DFT results

r2SCAN with independent particles and HSE06's gap, at long wavelengths gives indium oxyhydroxide (Pmn2₁) (gap: HSE06, wavelength: 589, thickness: 500) a static refractive index in the independent-particle approximation of 1.88 and a long-wavelength birefringence in the independent-particle approximation of 0.016.